{"formula": "Ga2 Si1 Te5", "sg": "P4₃", "xc": "r²SCAN+rVV10", "volume of the conventional unit cell [Å³]": 1050, "number of atoms in the cell": 32}
{"formula": "wurtzite-derived magnesium germanium nitride", "xc": "PET-OMat-S (machine-learned potential)", "unit cell volume (Z = 4) [Å³]": 193.4}
{"formula": "TiWNi2Si2", "sg": "P21/m", "xc": "r²SCAN", "cell volume V [Å³]": 152.6, "number of formula units Z": 2, "volume per atom [Å³]": 12.71}
{"formula": "BiCu₃O₂(SeO₃)₂Cl francisite", "xc": "HSEsol", "unit cell volume (Z = 2) [Å³]": 434.1}
{"formula": "H1 In1 O2", "sg": "Pmn2₁", "xc": "PBEsol", "cell volume (8 atoms) [Å³]": 79.42}
{"formula": "BiAsO₄ (bismuth arsenate)", "sg": "Pbcn", "xc": "PET-OMat-S (machine-learned potential)", "conventional cell volume [Å³]": 326.2, "number of atoms in the cell": 24}
{"formula": "ThOHI", "sg": "R-3m", "xc": "LDA", "volume of the conventional unit cell (hexagonal axes) [Å³]": 452.0, "number of atoms in the cell": 24}
{"formula": "intermetallic TmPdZn", "sg": "P-62m", "xc": "r²SCAN", "unit cell volume [Å³]": 168.5, "number of formula units Z": 3}
{"formula": "ordered MnSi₀.₂₅Ge₀.₇₅", "sg": "R3", "xc": "PBE", "unit cell volume (hexagonal axes, 24 atoms) [Å³]": 313.1}
{"formula": "magnesium mercury zinc selenide MgHg₂ZnSe₄", "sg": "Ama2", "xc": "MACE-MPA-0 (machine-learned potential)", "unit cell volume [Å³]": 897.9, "number of formula units Z": 4, "volume per atom [Å³]": 28.06}
{"formula": "wurtzite zinc telluride", "xc": "optB88-vdW", "volume of the conventional unit cell [Å³]": 119.9, "number of formula units Z": 2}
{"formula": "γ-copper(I) bromide", "xc": "PBE+SOC", "conventional cell volume (Z = 4) [Å³]": 187.5, "volume per atom [Å³]": 23.43}
{"formula": "lanthanum iridium germanide LaIr₃Ge₂", "sg": "P6/mmm", "xc": "r²SCAN", "unit-cell volume [Å³]": 106.2, "number of formula units Z": 1}
{"formula": "lithium barium arsenide Li₄BaAs₂", "sg": "R-3m", "xc": "PET-OMAD-S (machine-learned potential)", "unit cell volume (hexagonal axes) [Å³]": 423.3, "number of formula units Z": 3}
{"formula": "Ge4 Si3 Sn3", "sg": "Imm2", "xc": "r²SCAN", "volume of the unit cell [Å³]": 507.7, "number of formula units Z": 2}
{"formula": "intermetallic NbAl", "sg": "I4₁/amd", "xc": "PBEsol", "cell volume (8 atoms) [Å³]": 131.8, "volume per atom [Å³]": 16.48}
{"formula": "CuAgGa2Se4", "sg": "I-4", "xc": "PBEsol", "conventional cell volume (16 atoms) [Å³]": 366.3}
{"formula": "gallium indium nitride Ga₃In₂N₅", "sg": "R-3m", "xc": "r²SCAN", "unit cell volume (hexagonal axes) [Å³]": 319.8, "number of formula units Z": 3}
{"formula": "hafnium zirconium molybdenum nitride Hf₃ZrMo₂N₆", "sg": "R3", "xc": "SevenNet-0 (machine-learned potential)", "unit cell volume (hexagonal axes) [Å³]": 405.7, "number of atoms in the cell": 36}
{"formula": "titanium iron silicide Ti₃Fe₉Si₄", "sg": "I4/mmm", "xc": "r²SCAN", "cell volume V (32 atoms) [Å³]": 354.9}
{"formula": "As3 B4 In4 P2 Sb3", "sg": "Fmm2", "xc": "PBEsol", "conventional cell volume [Å³]": 1363, "number of atoms in the cell": 64}
{"formula": "PtI2", "sg": "Pnnm", "xc": "r²SCAN+D4", "volume of the conventional unit cell [Å³]": 203.9, "number of atoms in the cell": 6}
{"formula": "aluminum gallium oxide AlGa₃O₆", "sg": "Cm", "xc": "PBEsol", "remark": "doubtful", "cell volume V [Å³]": 206.5, "number of formula units Z": 2}
{"formula": "As8 Cl2 S9", "sg": "P1", "xc": "r²SCAN+D4", "volume of the unit cell (Z = 1) [Å³]": 543.0, "volume per atom [Å³]": 28.58}